Within TASK, Bi incorporated on the Te sublattice (BiTe) (site 2 of 2) in CaAl<sub>2</sub>Te<sub>4</sub> (calcium aluminum telluride) in #66 (1/16 substitution) is found to have a net spin magnetic moment per cell of 1 μB and a largest on-site spin moment of 0.285 μB.

Ni substituting for Cr in CrPt5 in Amm2 (1 in 6) was studied in GGA-PBEsol (remark: doubtful), where its net spin magnetic moment per cell equals 0.851 μB.

Within r²SCAN, a neutral native Sr interstitial (Sr<sub>i</sub>) in SrMg<sub>2</sub>Ti<sub>2</sub>O<sub>7</sub> (strontium magnesium titanium oxide) in #44 (simulation box of 24 atoms) (remark: doubtful: the moment doesn't fit the electron count, so bands are partly filled on this k-mesh) is found to have a net spin magnetic moment per cell of 1.25 μB and a largest on-site spin moment of 0.344 μB.

A neutral interstitial H atom (H<sub>i</sub>) in La<sub>6</sub>UO<sub>12</sub> (lanthanum uranium oxide) in #148 (simulation box of 38 atoms) was studied in GGA-PBEsol, where its net spin magnetic moment per cell equals 1 μB and its largest on-site spin moment equals 0.463 μB.